{"compound": "Br8 Ga2 Hg1", "space_group": "C2/c, monoclinic", "method": "r2SCAN+rVV10", "minimum Ga–Br interatomic distance [Å]": 2.29, "minimum Hg–Br interatomic distance [Å]": 2.74}
{"compound": "Al1 Mn2 Pd8", "space_group": "C2/m, monoclinic", "method": "DFT-r2SCAN", "bare plasma frequency ω_pl [eV]": 3.70, "root mean square (RMS) electron velocity on the Fermi surface [×10⁵ m/s]": 5.12, "ρ·λ [×10⁻¹⁶ Ω m²]": 20.2, "ω_p,min [eV]": 3.21, "highest plasma frequency ω_p in any direction [eV]": 4.12, "resistivity × MFP along the best axis [×10⁻¹⁶ Ω m²]": 16.7}
{"compound": "InAl3Se4", "space_group": "P63mc", "method": "SCAN", "absorption edge at α = 10 μm⁻¹ [eV]": 3.007, "optical reflectance for 589 nm light [%]": 23.84, "refractive index at 589 nm": 2.908, "imaginary refractive index (589 nm)": 0.017, "refractive index at 193 nm": 1.873, "imaginary refractive index (193 nm)": 2.455}
{"compound": "rhombohedral Ir3Te8", "method": "r2SCAN+rVV10", "bulk modulus [GPa]": 80}
{"compound": "Ca1 Ru2 Si2 Y1", "space_group": "P4mm, tetragonal", "method": "DFT-r2SCAN", "(ρλ)_max (worst transport axis) [×10⁻¹⁶ Ω m²]": 32.8}
{"compound": "Ac1 H1 S1", "space_group": "P63/mmc, hexagonal", "method": "r2SCAN shifted to the HSE06 gap", "long-wavelength limit of the optical refractive index n_∞": 2.39, "high-frequency relative permittivity": 5.71, "refractive index at 589 nm": 2.49, "long-wavelength birefringence": 0.051, "birefringence at a wavelength of 589 nm": 0.053, "ν_d": 19}
{"compound": "Mo2 V1 W1", "space_group": "P4/mmm, tetragonal", "method": "DFT-r2SCAN", "density of states at the Fermi energy including spin-orbit interaction [per eV per atom]": 0.42}
{"compound": "Ge2 Si3 Sn2", "space_group": "R3m, rhombohedral", "system": "(0001) in-plane biaxial strain of +1.6%", "method": "SevenNet-l3i5 (machine-learned potential)", "ΔE vs. the undeformed cell [meV/atom]": 4.513, "mean in-plane stress (negative in compression) [GPa]": 1.746}